| Formula | Method | Hole barrier from MgF2 into InP [eV] | Electron barrier from InP into MgF2 [eV] |
|---|---|---|---|
| MgF2(110) (P42/mnm)/InP(110) (F-43m) heterostructure | r2SCAN+rVV10 with HSE06 band edges | -6.01 | 2.24 |